Q: What does r2SCAN, of the electrons alone, at long wavelengths give for rhombohedral LuAlF6 (R-3)?
A: The refractive index is 1.407 and the birefringence is 0.003.

Task: estimate the PET-OMat-S (machine-learned potential) result for B3 AlP.
Answer: volume 20.9 Å³/atom

Task: estimate the DFT (PBEsol) result for B11 TiAg (P4/nmm) (+1.5% biaxial strain in the (001) plane).
Answer: resistivity times mean free path, ρλ (along c) 28.10 10⁻¹⁶ Ω m² and mean in-plane stress, positive in tension 2.072 GPa

Task: estimate the r2SCAN+U result for trigonal LiCrVF6 (P-31c).
Answer: density 3.81 g/cm³

Task: estimate the DFT (PBEsol) result for a wurtzite GaAs(10-10) slab (P63mc) (film 10.4 angstroms in thickness).
Answer: surface ionization energy 4.94 eV
When GaAs (F-43m) is measured, the surface ionisation energy is 5.56 eV.

Task: estimate the PET-MAD-S 1.6 (machine-learned potential) result for AlB2-type TiB2 (-2.4% axial strain in the [1-100] direction).
Answer: lowest optical phonon at the zone centre (negative if imaginary) 489.9 cm⁻¹

Q: What does HSE06@PBE give for cubic BAs?
A: The calculated smallest direct gap is 4.096 eV.
Measurements on BAs (F-43m) find a smallest direct gap of 4.12 eV (298 K, ellipsometry).

Q: What does a calculation of effective masses (r2SCAN on HSE06+D3's structure, without spin-orbit coupling) give for CuSi2I3 (P-3m1)?
A: The mean hole mass is 1.66 mₑ, the density-of-states mass of the electrons is 1.30 mₑ, the electron mass in the lightest direction is 0.21 mₑ, the electron mass in the heaviest direction is 40.47 mₑ, the electrons' distance to the next band at their edge is 0.04 eV and the density-of-states mass of the holes is 2.20 mₑ.

Task: estimate the MACE-MPA-0+D3(BJ) (machine-learned potential) result for monoclinic ZrSn3S8 (P2/m).
Answer: bulk modulus 46 GPa

Q: What does r2SCAN meta-GGA give for Na2ZnF4 (Pbam)?
A: The net magnetic moment is 0.00 μB/atom.

Q: What does r2SCAN+rVV10 give for monoclinic LuYC2Br2 (Cm)?
A: The volume is 20.7 Å³/atom.

Task: estimate the r2SCAN+rVV10 result for tetragonal Hg2CdZnSe4 (I-42m).
Answer: shear modulus 16 GPa and Young's modulus 44 GPa